PBEsol predicts that Al2Ni [P-3m1, trigonal] has a conventional cell volume (Z = 1) of 40.49 Å³.
PBEsol predicts that ZnTe [P3m1] has a conventional cell volume of 558.2 Å³ and a number of atoms in the cell of 20.
r2SCAN+U predicts that K2Ni3O8Te [P2_1/c, monoclinic] has a conventional cell volume (Z = 2) of 385.6 Å³.
r2SCAN-L gives Ba3GeS5 [Pnma, orthorhombic] a conventional cell volume (Z = 4) of 999.0 Å³ and a volume per atom of 27.75 Å³.
PBEsol predicts that Cd4HfSn3O12 [P-1] has a conventional cell volume of 244.3 Å³, a number of formula units Z of 1 and a volume per atom of 12.21 Å³.
r2SCAN predicts that Nb4Ti [I4/m, tetragonal] has a conventional cell volume of 178.2 Å³ and a number of formula units Z of 2.
PBE gives FeB-type SiTi [Pnma, orthorhombic] a conventional cell volume of 119.4 Å³, a number of formula units Z of 4 and a volume per atom of 14.92 Å³.
r2SCAN predicts that InS2Se2Ta2 [Imm2, orthorhombic] has a conventional cell volume (Z = 2) of 323.4 Å³.
r2SCAN+D4 gives Au5Bi2Sb4 [C2/c, monoclinic] a conventional cell volume (Z = 4) of 1104 Å³.
r2SCAN gives AsAu2O8P [C2, monoclinic] a conventional cell volume (Z = 2) of 353.5 Å³.
GFN1-xTB (tight binding) predicts that Ge7Sn [Pmm2, orthorhombic] has a conventional cell volume of 403.1 Å³ and a number of formula units Z of 2.
SevenNet-0 (machine-learned potential) gives HfO8Ti2Zr [Cm, monoclinic] a conventional cell volume (24 atoms) of 319.6 Å³ and a volume per atom of 13.32 Å³.